Calculated properties

crystal	symmetry	functional	remark	result
LaZrBi	P4/nmm	HSE06	-	cell volume 175.3 Å³; number of atoms in the cell 6; volume per atom 29.21 Å³
MgAu2Al intermetallic	No. 225	r2SCAN	-	conventional cell volume 265.6 Å³; number of atoms in the cell 16
BaCuSO6	No. 149	PBEsol	-	unit-cell volume 114.7 Å³; number of formula units Z 1
TaNbRu2	P4mm	r2SCAN	-	unit cell volume 254.1 Å³; number of formula units Z 4
ZnGa2GeN4	I-42m	LDA	-	volume of the unit cell (16 atoms) 179.9 Å³
NaCuGaBO4	No. 82	r2SCAN+D4	-	cell volume V 159.1 Å³; number of formula units Z 2
CuAlAsBr	No. 24	PBE	-	unit-cell volume (16 atoms) 412.9 Å³
ilmenite-type manganese metastannate	No. 148	rigid-ion Morse (force field)	not the ground state	unit cell volume (hexagonal axes, 30 atoms) 364.8 Å³; volume per atom 12.16 Å³
cubic perovskite strontium zirconium oxide	-	WC	-	unit cell volume (5 atoms) 70.71 Å³; volume per atom 14.14 Å³
WNbCSi	No. 160	PBE	-	cell volume (hexagonal axes, Z = 3) 164.9 Å³
TiTaGe2Si2	No. 22	PET-MAD-S 1.6 (machine-learned potential)	-	unit cell volume (Z = 4) 357.8 Å³
hafnium rhodium platinum silicide HfRhPtSi	No. 119	PBEsol	-	conventional cell volume (8 atoms) 121.1 Å³
lithium manganese germanide LiMn2Ge	No. 225	r2SCAN	-	unit-cell volume (16 atoms) 223.7 Å³
rhodium tin telluride Rh2SnTe	No. 14	r2SCAN+rVV10	-	volume of the unit cell 297.9 Å³; number of formula units Z 4
calcium cobalt ruthenium germanide CaCoRuGe2	No. 119	optB86b-vdW	-	volume of the conventional unit cell 172.2 Å³; number of formula units Z 2
lutetium germanide Lu5Ge3	No. 193	r2SCAN	-	unit cell volume (Z = 2) 364.2 Å³; volume per atom 22.76 Å³
Hf2VIrO8	Cmm2	r2SCAN	-	volume of the conventional unit cell (24 atoms) 272.1 Å³
Ag2Ga2TeS3	C2	HSE06	-	unit-cell volume 381.1 Å³; number of formula units Z 2
manganese aluminum indium nitride Mn2AlInN	No. 123	SCAN	doubtful	unit cell volume 69.82 Å³; number of atoms in the cell 5
Zr2SSe2Te	No. 6	r2SCAN+D3(BJ)	-	volume of the conventional unit cell 160.1 Å³; number of formula units Z 1; volume per atom 26.69 Å³
zirconium osmium carbide Zr5Os3C	No. 123	r2SCAN	-	unit cell volume 155.4 Å³; number of atoms in the cell 9
InGaB2As2P2	No. 1	PBEsol	-	unit cell volume 140.6 Å³; number of formula units Z 1; volume per atom 17.57 Å³
manganese oxide Mn8O	No. 225	r2SCAN	doubtful: the cell isn't fully relaxed	unit-cell volume (Z = 4) 499.8 Å³
skippenite (Bi2Se2Te)	-	rev-vdW-DF2	-	unit-cell volume (hexagonal axes, Z = 3) 461.6 Å³
CaAg2SiSe4	I222	r2SCAN+D3(BJ)	-	unit cell volume (16 atoms) 379.4 Å³; volume per atom 23.71 Å³
indium sesquioxide (In2O3)	No. 43	PET-MAD-S 1.6+D3(BJ) (machine-learned potential)	-	unit cell volume (40 atoms) 483.7 Å³; volume per atom 12.09 Å³
barium calcium lanthanum antimonide Ba2CaLaSb2	No. 115	r2SCAN-L	-	cell volume V (Z = 1) 228.7 Å³
Ca10As2S7	No. 12	r2SCAN	-	unit-cell volume 1867 Å³; number of formula units Z 4
Hg3SeTe2	No. 8	PBEsol	-	volume of the conventional unit cell (12 atoms) 392.7 Å³
potassium iron chromium fluoride KFeCrF6	No. 15	r2SCAN+U	-	unit-cell volume 560.5 Å³; number of atoms in the cell 36
Sn2NS	No. 123	PBEsol	-	cell volume V (4 atoms) 79.36 Å³
NiFe intermetallic	No. 10	PBE	-	volume of the unit cell (Z = 4) 90.66 Å³